* monoclinic Cs₂FeH₅ (space group C2/m): DFT-r2SCAN crystal density 3.83 g/cm3, cohesive energy of the solid 2.31 eV atom⁻¹
* CaHgP (space group P-62m): PET-OMAD-S (machine-learned potential) volume per atom 21.6 Å^3/atom